Calculations on GaKMg2O4 in I-42m, no. 121 with optPBE-vdW yield a conventional cell volume (Z = 2) of 217.2 Å³.
With DFT (r2SCAN), we obtain for ordered Pd3Te0.25Se0.25S0.5 in Imm2, no. 44 (remark: doubtful: it relaxed to a cell whose proportions differ from the given one's by over 8%) a conventional cell volume (32 atoms) of 533.4 Å³.
Calculations on Hg4SSeTe2 in Cm, no. 8 with PET-OMAD-S (machine-learned potential) yield a conventional cell volume of 530.9 Å³ and a number of formula units Z of 2.
Calculations on Ge3Si5 in Pm with GFN1-xTB (tight binding) yield a conventional cell volume (8 atoms) of 182.9 Å³.
Calculations on DyTl in Pm-3m, no. 221 with DFT-PBE yield a conventional cell volume (Z = 1) of 54.76 Å³.
With r2SCAN+rVV10, we obtain for trechmannite (AgAsS2) a conventional cell volume (hexagonal axes) of 1529 Å³ and a number of formula units Z of 18.
Calculations on BiGaGeS4 in I-4m2, no. 119 with WC yield a conventional cell volume of 304.8 Å³ and a number of atoms in the cell of 14.
With r2SCAN+U, we obtain for CoFeO8P2 in P21/m, no. 11 a conventional cell volume (24 atoms) of 272.2 Å³.